First-principles data

Q: What does DFT (PBEsol) give for FeNb$_{2}$ [#139]?
A: The volume of the conventional unit cell (Z = 2) is 91.17 Å³.

Task: estimate the SevenNet-l3i5 (machine-learned potential) result for ZnInGe [P-1] (remark: doubtful: it relaxed to a cell whose proportions differ from the given one's by over 8%).
Answer: volume of the conventional unit cell (6 atoms) 126.8 Å³

Task: estimate the rSCAN result for NbRuCN [P3m1].
Answer: volume of the conventional unit cell (Z = 1) 43.20 Å³

Task: estimate the r2SCAN meta-GGA result for CuNiCa$_{2}$ [#38].
Answer: volume of the conventional unit cell 180.1 Å³, number of atoms in the cell 8 and volume per atom 22.52 Å³